First-principles data

| Formula | Symmetry | Case | Functional | Remark | Result | measured |
|---|---|---|---|---|---|---|
| TlCO₂H (001) surface | Pnna | 8.7 Å slab | r²SCAN+SOC | - | surface IP 6.47 eV | - |
| SrTiGeO5 | C2/c | - | r2SCAN | - | E_above_hull 0.0 meV per atom; cohesion energy 5.93 eV/atom; density ρ 4.69 g/cm3 | - |
| KTaO₃ | R3̄ | - | HSE06 | - | theoretical electronic band gap 6.21 eV | KTaO3 (Pm-3m): band gap = 3.4 eV |
| Cu₃Zn₂Si | P6₃/mmc | - | r2SCAN | - | g(EF) 0.21 per eV per atom | - |
| K₃Zn₂MnF₉ | P4/mmm | - | r²SCAN+U | - | average QTAIM charge of K 0.90 e; average QTAIM charge of Zn 1.51 e; average QTAIM charge of Mn 1.64 e; average QTAIM charge of F -0.82 e | - |
| Cu₂HgSnTe₂S₂ | Fmm2 | - | r²SCAN with spin–orbit coupling | The undoped crystal's own electrons and holes change the coefficient by 10 μV/K or more up to 10²⁰ per cm³ at 300 K, up to 10²⁰ at 600 K and up to 10²¹ at 900 K, and the second set's often at heavier doping and lower temperature too. Those values, of which some even have their sign reversed, hang on the overlap, and on giving electrons and holes the same relaxation time. r2SCAN can close a real gap. HSE06 gives these bands a gap of 0.23 eV | intrinsic a-axis thermopower at 300 K -32 μV/K; intrinsic a-axis thermopower at 600 K -57 μV/K; intrinsic a-axis thermopower at 900 K -66 μV/K; thermopower S (undoped, b direction, 300 K) 35 μV/K; thermopower S (undoped, b direction, 600 K) 41 μV/K; thermopower S (undoped, b direction, 900 K) 38 μV/K | - |
| Nb₆VCu | I4/mmm | - | r2SCAN | - | formation enthalpy 0.08 eV/atom | - |
| Na6CdCl8 | Fm-3m | - | r2SCAN | - | Na phonon band center 154 cm⁻¹; Cd phonon band center 100 cm⁻¹; Cl phonon band center 146 cm⁻¹ | - |
| Ti6Ga2O | Fm-3m | - | PBEsol | - | density ρ 5.682 g/cm3; average nearest-neighbour interatomic distance 2.247 angstrom; a 8.028 angstrom; average O-site bond length (6 nearest neighbors) 2.078 angstrom | - |
| C₂₄H₁₈N₄O₆PdS₂ | P1̄ | - | r²SCAN+rVV10 | - | number of electrons in occupied 2p states per N atom 3.8; centre of gravity of the occupied N 2p states with respect to the top of the valence band -4.79 eV; number of electrons in occupied 1s states per H atom 0.7; centre of gravity of the occupied H 1s states with respect to the top of the valence band -5.81 eV; number of electrons in occupied 4d states per Pd atom 8.7; centre of gravity of the occupied Pd 4d states with respect to the top of the valence band -1.63 eV | - |
| GeO | Pmn21 | at 600 K | r²SCAN+rVV10 | - | phonon frequency at which cumulative κ_lat reaches 50% of the total 58 cm⁻¹; phonon frequency at which cumulative κ_lat reaches 90% of the total 187 cm⁻¹ | - |
| Au(110) (Fm3̄m)/CaS(100) (Fm3̄m) stack, coincidence cell 2 | - | - | r²SCAN+rVV10 | this method failed a lab check: work of separation | ideal work of separation (W_sep) 0.947 J/m² | - |